First-principles data

## rhombohedral AgScS2 (silver scandium sulfide) (space group R3m), element: Ag
r²SCAN+rVV10, harmonic results
first phonon band gap edge ratio from r2SCAN (upper/lower, 1 when there is no gap): 1
r2SCAN zero-point vibrational energy: 35.4 meV atom⁻¹
vib. entropy (298 K, r2SCAN): 139.6 J/(mol K)
average vibrational frequency of Ag (r2SCAN): 61 1/cm
average force constant of the Ag atoms from the r2SCAN meta-GGA: 46 N/m
RMS displacement of Ag along one axis at 0 K (r2SCAN): 0.0664 Å

## orthorhombic Zr2As (zirconium arsenide) (space group Pnma)
r²SCAN results
energy above the hull (EAH): 11 meV atom⁻¹
E_coh per atom: 5.79 eV per atom
DOS at the Fermi level: 0.72 per eV per atom
γ_bare: 5.07 mJ/(mol K²)
crystallographic density Dx: 7.15 g/cc

## Ba7In(BO3)6 (space group R-3)
r²SCAN results
phonon entropy at 50 K: 86 J/(mol K)
phonon entropy at 100 K: 253 J/(mol K)
phonon entropy at 200 K: 531 J/(mol K)
phonon entropy at 298 K: 739 J/(mol K)
phonon entropy at 600 K: 1187 J/(mol K)
phonon entropy at 1000 K: 1562 J/(mol K)

## orthorhombic Ba2Zn3Si (barium zinc silicide) (space group Fmmm)
r²SCAN results
energy above the hull (EAH): 43 meV atom⁻¹
E_coh per atom: 2.51 eV per atom
DOS at the Fermi level: 0.40 per eV per atom
γ_bare: 5.58 mJ/(mol K²)
crystallographic density Dx: 4.99 g/cc

## monoclinic Rb2Se2O7 (space group C2/c)
r²SCAN results
constant-volume heat capacity at 50 K: 80 J/(mol K)
constant-volume heat capacity at 100 K: 129 J/(mol K)
constant-volume heat capacity at 200 K: 182 J/(mol K)
constant-volume heat capacity at 298 K: 211 J/(mol K)
constant-volume heat capacity at 600 K: 251 J/(mol K)
constant-volume heat capacity at 1000 K: 265 J/(mol K)

## tetragonal NiCo2Ir2ZnGa2 (space group P4mm)
PBEsol+DMFT results
γel: 51.016 mJ/(mol K²)

## tetragonal TiTaSi (titanium tantalum silicide) (space group I4/mmm)
PBEsol+DMFT results
γel: 4.104 mJ/(mol K²)

## Cs2GeSe4 (space group C2/m)
r²SCAN+rVV10 results
constant-volume heat capacity at 50 K: 95.9 J/(mol K)
constant-volume heat capacity at 100 K: 135.1 J/(mol K)
constant-volume heat capacity at 200 K: 161.0 J/(mol K)
constant-volume heat capacity at 298 K: 168.0 J/(mol K)
constant-volume heat capacity at 600 K: 172.9 J/(mol K)
constant-volume heat capacity at 1000 K: 174.3 J/(mol K)